Simulation summary

Task: estimate the r²SCAN, from the optical spectrum result for Fe5Co3 in Im-3m.
Answer: plasma energy of the free electrons 6.08 eV

Q: What does r²SCAN, from the optical spectrum give for SrNiH3 in P6_3/mmc?
A: The plasma energy of the free electrons is 3.03 eV.

Task: estimate the r²SCAN, from the optical spectrum result for Ca3Pt7Si4 in C2/m.
Answer: plasma energy of the free electrons 2.95 eV

Q: What does r²SCAN, from the optical spectrum give for Zr3S in Cmcm?
A: The plasma energy of the free electrons is 2.62 eV.